DFT results

monoclinic Ga2O3, C_O-S_O associate | PBE0 (remark: C_O–S_O(+4) may not be converged; the host may rearrange around C_O–S_O(+4)) | association energy (positive if bound) for (C_O–S_O) (q = +4) formed from C_O (q = +4) + S_O (q = 0) -0.76 eV
sinoite (Si2N2O), P_Si-H_i associate | HSE06 hybrid DFT (remark: some electrons of P_Si–H_i(-4) may be the host's own; P_Si–H_i(-4) may not be converged; the host may rearrange around P_Si–H_i(-4); some electrons of P_Si(-3) may be the host's own) | association energy (positive if bound) for Fermi energy at the conduction band edge -0.18 eV
3C-SiC in F-43m, cubic, C_Si-H_i associate | HSE06 hybrid DFT | association energy (positive if bound) for Fermi energy at the valence band edge 1.48 eV | association energy (positive if bound) for Fermi energy at mid-gap 1.48 eV | association energy (positive if bound) for Fermi energy at the conduction band edge 1.26 eV | association energy (positive if bound) for neutral pair from neutral constituents 2.23 eV
HfZrO4 in Pc, Mg on Hf's site next to Sc on Hf's site, an ordered alloy | r2SCAN meta-GGA (remark: the host may rearrange around Mg_Hf–Sc_Hf(+2); the host may rearrange around Mg_Hf(+1); a lower state of Mg_Hf(+1) may be missing; the host may rearrange around Sc_Hf(+1)) | association energy (positive if bound) for (Mg_Hf–Sc_Hf) (q = +2) formed from Mg_Hf (q = +1) + Sc_Hf (q = +1) 0.95 eV
CaF2 in Fm-3m, interstitial F next to interstitial F | PBE0 (remark: the host may rearrange around F_i(+1)) | association energy (positive if bound) for (F_i–F_i) (q = +1) formed from F_i (q = 0) + F_i (q = +1) 0.40 eV
cubic In2O3, V_O-V_O associate | HSE06 hybrid DFT | association energy (positive if bound) for (V_O–V_O) (q = +4) formed from V_O (q = +2) + V_O (q = +2) -1.18 eV | association energy (positive if bound) for (V_O–V_O) (q = +2) formed from V_O (q = +1) + V_O (q = +1) 0.81 eV
α-quartz SiO2, Mg_Si-N_O associate | HSE06 hybrid DFT (remark: Mg_Si–N_O(-3) may not be converged; Mg_Si–N_O can rearrange into a lower defect) | association energy (positive if bound) for Fermi energy at the conduction band edge -2.06 eV
monoclinic ZrO2, Mg_Zr-Mg_Zr associate | HSE06 hybrid DFT | association energy (positive if bound) for (Mg_Zr–Mg_Zr) (q = -2) formed from Mg_Zr (q = -2) + Mg_Zr (q = 0) 0.58 eV | association energy (positive if bound) for (Mg_Zr–Mg_Zr) (q = -4) formed from Mg_Zr (q = -2) + Mg_Zr (q = -2) -0.60 eV
tetragonal SnO, Y_Sn-V_Sn associate | HSE06 hybrid DFT | association energy (positive if bound) for Fermi energy at the valence band edge 0.71 eV | association energy (positive if bound) for Fermi energy at mid-gap 0.71 eV | association energy (positive if bound) for Fermi energy at the conduction band edge 0.71 eV | association energy (positive if bound) for neutral pair from neutral constituents 1.32 eV
beta-Si3N4, Ti_Si-V_N associate | HSE06 hybrid DFT | association energy (positive if bound) for (Ti_Si–V_N) (q = +3) formed from Ti_Si (q = 0) + V_N (q = +3) 0.53 eV | association energy (positive if bound) for (Ti_Si–V_N) (q = +1) formed from Ti_Si (q = 0) + V_N (q = +1) 1.00 eV | association energy (positive if bound) for (Ti_Si–V_N) (q = 0) formed from Ti_Si (q = 0) + V_N (q = 0) 1.98 eV | association energy (positive if bound) for (Ti_Si–V_N) (q = -1) formed from Ti_Si (q = 0) + V_N (q = -1) 2.15 eV | association energy (positive if bound) for (Ti_Si–V_N) (q = -2) formed from Ti_Si (q = -1) + V_N (q = -1) 1.81 eV | association energy (positive if bound) for (Ti_Si–V_N) (q = -3) formed from Ti_Si (q = -1) + V_N (q = -2) 1.30 eV
m-HfO2, Ba_Hf-Sc_Hf associate | HSE06 hybrid DFT (remark: the host may rearrange around Ba_Hf–Sc_Hf(-1); the host may rearrange around Ba_Hf(0)) | association energy (positive if bound) for (Ba_Hf–Sc_Hf) (q = -1) formed from Ba_Hf (q = 0) + Sc_Hf (q = -1) 0.86 eV
alpha-Al2O3, C_O-Zr_Al associate | HSE06 hybrid DFT (remark: C_O–Zr_Al(-3) has rearranged away from the named sites; the host may rearrange around C_O–Zr_Al(-3)) | association energy (positive if bound) for (C_O–Zr_Al) (q = -3) formed from C_O (q = -2) + Zr_Al (q = -1) 0.09 eV